Calculated properties

| Compound | Space group | System | Functional | Result |
|---|---|---|---|---|
| Mg5PdIn6 | Immm | - | r2SCAN | first-neighbor distance r(Mg–In) 2.98 Å; first-neighbor distance r(Mg–Pd) 3.04 Å; first-neighbor distance r(Pd–In) 3.05 Å |
| Ca2LaInSi | I4mm | -1.5% biaxial strain in the (001) plane | rVV10 | atomic volume 28.9 A^3/atom |